{"compound": "Ca3W2N6", "space_group": "I4/mmm", "method": "DFT-HSE06", "density of states within about 0.4 eV of the Fermi energy [states/eV per atom]": 0.049}
{"compound": "CrMnZr", "space_group": "Pm", "method": "DFT-r2SCAN", "net magnetic moment μ [Bohr magnetons per atom]": 0.01}